DFT results

1. Ba3As14 (P21/c), substitutional Si impurity at the As site (Si(As)), site 4e at 0.34 0.72 0.72: r2SCAN+rVV10 with HSE06 band edges (remark: further charges may be stable) transition level above valence band (+1/-1) 0.49 eV, transition level below conduction band (+1/-1) 1.27 eV
2. Li3AlF6 (Pna21), F vacancy defect (Vac(F)), site 4a at 0.03 0.1 0.64: r2SCAN with HSE06 band edges transition level above valence band (+1/0) 7.52 eV, transition level below conduction band (+1/0) 3.18 eV, transition level above valence band (0/-1) 8.44 eV, transition level below conduction band (0/-1) 2.26 eV
3. Sr2ScGaS5 (Cmc21), substitutional La impurity at the Sr site (La(Sr)), site 4a at 0 0.13 0.36: r2SCAN with HSE06 band edges (remark: further charges may be stable) transition level above valence band (+1/0) 2.80 eV, transition level below conduction band (+1/0) 0.13 eV
4. rhombohedral SbI3 (R-3), substitutional Te impurity at the Sb site (Te(Sb)): HSE06 hybrid DFT transition level above valence band (+1/0) 1.22 eV, transition level below conduction band (+1/0) 1.39 eV, transition level above valence band (0/-1) 1.23 eV, transition level below conduction band (0/-1) 1.39 eV
5. BaHfF6 (Cmme), F interstitial (F(i)): HSE06 hybrid DFT transition level above valence band (+1/0) 0.94 eV, transition level below conduction band (+1/0) 8.59 eV, transition level above valence band (0/-1) 2.36 eV, transition level below conduction band (0/-1) 7.16 eV
6. Zn3TeSe2 (Cc), substitutional F impurity at the Se site (F(Se)), site 4a at 0.39 0.25 0.63: HSE06 hybrid DFT transition level above valence band (+1/-1) 1.69 eV, transition level below conduction band (+1/-1) 0.58 eV
7. diamond cubic Si (Fd-3m), interstitial Na: r2SCAN with HSE06 band edges transition level above valence band (+1/0) 1.12 eV, transition level below conduction band (+1/0) 0.03 eV; vs experiment: Si (Fd-3m): defect level below the conduction band 0.032 eV (for Na, donor, interstitial, ion-implanted, annealed 670 C), defect level below the conduction band 0.032 eV (for Na, donor, interstitial, implanted, annealed 670 C)
8. monoclinic La2Ti2O7, Ti antisite on the La site (Ti(La)), site 2a at 0.35 0.54 0.89: DD-RSH-CAM (remark: further charges may be stable) transition level above valence band (+1/0) 3.73 eV, transition level below conduction band (+1/0) 2.01 eV
9. Y3ScO6 (R-3), substitutional N impurity at the O site (N(O)), site 18f at 0.03 0.21 0.4: HSE06 hybrid DFT transition level above valence band (+3/+2) 1.19 eV, transition level below conduction band (+3/+2) 5.00 eV, transition level above valence band (0/-1) 2.36 eV, transition level below conduction band (0/-1) 3.82 eV
10. alpha-quartz SiO2 (P3221), vacancy of O next to a vacancy of Si: r2SCAN meta-GGA (remark: v_O–v_Si(-2) may not be converged; v_O–v_Si(-4) may not be converged) transition level above valence band (-2/-4) 6.88 eV
11. RbLaW2O8 (C2/m), substitutional N impurity at the O site (N(O)), site 4i at 0.49 0 0.65: r2SCAN with HSE06 band edges (remark: further charges may be stable) transition level above valence band (+3/+1) 1.27 eV, transition level below conduction band (+3/+1) 3.93 eV, transition level above valence band (+1/0) 1.42 eV, transition level below conduction band (+1/0) 3.78 eV, transition level above valence band (0/-1) 2.20 eV, transition level below conduction band (0/-1) 3.00 eV
12. GaAlSb2 (I-42d), substitutional Mg impurity at the Ga site (Mg(Ga)): HSE06 hybrid DFT transition level above valence band (0/-1) 0.02 eV, transition level below conduction band (0/-1) 1.39 eV
13. Sr2TbAlSe5 (Cmc21), Sr antisite on the Tb site (Sr(Tb)): r2SCAN+rVV10 with HSE06 band edges (remark: further charges may be stable; 4f levels left out) transition level above valence band (0/-1) 0.38 eV, transition level below conduction band (0/-1) 2.08 eV
14. CaCdSn2Se4 (P2/m), interstitial H: HSE06 hybrid DFT transition level above valence band (+1/0) 0.27 eV, transition level below conduction band (+1/0) 0.00 eV
15. PdSeO3 (C2/m), F on O's site, site 8j at 0.22 0.31 0.71: HSE06 hybrid DFT transition level above valence band (+1/0) 1.34 eV, transition level below conduction band (+1/0) 0.85 eV
16. o-HfO2 (Pca21), F–Zr defect pair (F(O)–Zr(Hf)): PBE0 (remark: some electrons of F_O–Zr_Hf(-3) may be the host's own) transition level above valence band (0/-3) 5.77 eV
17. BaTeS3 (Pnma), Te vacancy defect (Vac(Te)): r2SCAN+rVV10 with HSE06 band edges transition level above valence band (+2/+1) 0.39 eV, transition level below conduction band (+2/+1) 2.29 eV, transition level above valence band (+1/0) 0.79 eV, transition level below conduction band (+1/0) 1.90 eV, transition level above valence band (0/-2) 1.92 eV, transition level below conduction band (0/-2) 0.76 eV
18. Cd2ZnS3 (Imm2), substitutional Li impurity at the Cd site (Li(Cd)): r2SCAN with HSE06 band edges transition level above valence band (+1/0) 0.06 eV, transition level below conduction band (+1/0) 2.30 eV, transition level above valence band (0/-1) 0.26 eV, transition level below conduction band (0/-1) 2.10 eV
19. LiNbO2 (P63/mmc), O vacancy: DD-RSH-CAM transition level above valence band (0/-1) 1.81 eV, transition level below conduction band (0/-1) 0.77 eV, transition level above valence band (-1/-2) 2.38 eV
20. Ag2HgGeS4 (I-42m), substitutional Er impurity at the Hg site (Er(Hg)): HSE06 hybrid DFT (remark: 4f levels left out) transition level above valence band (+1/0) 1.22 eV, transition level below conduction band (+1/0) 0.01 eV
21. RuSi4P4 (P1), substitutional S impurity at the P site (S(P)), site 1a at 0.16 0.02 0.32: DD-RSH-CAM transition level above valence band (+1/-1) 1.81 eV, transition level below conduction band (+1/-1) 0.28 eV
22. 2H-MoTe2 (P63/mmc), Te vacancy: HSE06 hybrid DFT transition level above valence band (0/-1) 0.63 eV, transition level below conduction band (0/-1) 0.57 eV
23. SrCuTeF (P4/nmm), F vacancy defect (Vac(F)): HSE06 hybrid DFT transition level above valence band (+1/0) 1.20 eV, transition level below conduction band (+1/0) 1.34 eV, transition level above valence band (0/-1) 2.33 eV, transition level below conduction band (0/-1) 0.21 eV
24. Cu2MgSiTeSe3 (Cm), substitutional Al impurity at the Si site (Al(Si)): r2SCAN with HSE06 band edges transition level above valence band (0/-1) 0.08 eV, transition level below conduction band (0/-1) 1.70 eV